Calculated properties

crystal  symmetry  case  theory  remark  result
θ-Al2O3  C2/m  N on O's site next to a vacancy of O  HSE06  -  metastable transition level above valence band (+1/0) 4.11 eV; metastable transition level below conduction band (+1/0) 2.46 eV; metastable transition level above valence band (0/-1) 3.83 eV; metastable transition level below conduction band (0/-1) 2.74 eV
ordered Hf0.5Zr0.5O2  No. 7  hafnium-site tantalum adjacent to hafnium-site scandium, modeled as an ordered alloy  PBE0  -  metastable transition level above valence band (-1/-2) 5.63 eV
rutile stannic oxide  -  oxygen-site carbon  r2SCAN  C_O(+6) may not be converged; the host may rearrange around C_O(+6)  metastable transition level above valence band (+6/+5) 0.32 eV
β-trisilicon tetranitride  No. 176  silicon-site carbon  PBE0  C_Si(-4) can rearrange into a lower defect; some electrons of C_Si(-4) may be the host's own; C_Si(-4) may not be converged  metastable transition level above valence band (-3/-4) 5.77 eV
Si2N2O  Cmc21  B on Si's site next to O on N's site  HSE06  -  metastable transition level above valence band (0/-1) 6.21 eV; metastable transition level below conduction band (0/-1) 0.40 eV; metastable transition level above valence band (-1/-2) 5.23 eV; metastable transition level below conduction band (-1/-2) 1.38 eV
HfSiO4  I41/amd  P on Si's site next to P on Si's site  HSE06  -  metastable transition level above valence band (+2/+1) 6.41 eV; metastable transition level below conduction band (+2/+1) 0.83 eV; metastable transition level above valence band (+1/0) 4.51 eV; metastable transition level below conduction band (+1/0) 2.73 eV; metastable transition level above valence band (0/-1) 6.48 eV; metastable transition level below conduction band (0/-1) 0.76 eV
ferroelectric orthorhombic hafnium dioxide  -  interstitial hydrogen atom adjacent to hafnium-site scandium  r2SCAN  -  metastable transition level above valence band (0/-1) 4.79 eV; metastable transition level above valence band (-1/-2) 2.12 eV
hexagonal La2O3  P-3m1  Sr on La's site next to a vacancy of La  r2SCAN  the host may rearrange around Sr_La–v_La(-2)  metastable transition level above valence band (-1/-2) 0.58 eV; metastable transition level above valence band (-2/-3) 1.23 eV
wurtzite aluminium nitride  No. 186  aluminum-site beryllium adjacent to aluminum-site beryllium  r2SCAN  -  metastable transition level above valence band (0/-1) 0.39 eV
cubic indium sesquioxide  -  oxygen-site carbon adjacent to oxygen-site carbon  HSE06  C_O–C_O(+6) may not be converged; a level of C_O–C_O may be missing  metastable transition level above valence band (+7/+6) 0.08 eV; metastable transition level below conduction band (+7/+6) 2.52 eV; metastable transition level above valence band (+6/+5) 1.06 eV; metastable transition level below conduction band (+6/+5) 1.54 eV
hexagonal gallium(III) nitride  -  interstitial fluorine atom adjacent to an interstitial fluorine atom  HSE06  the host may rearrange around F_i–F_i(+1); the host may rearrange around F_i–F_i(0)  metastable transition level above valence band (+1/0) 2.04 eV; metastable transition level below conduction band (+1/0) 1.16 eV
anatase TiO2  I41/amd  F on O's site next to a vacancy of Ti  r2SCAN  -  metastable transition level above valence band (-1/-2) 1.23 eV; metastable transition level above valence band (-2/-3) 0.28 eV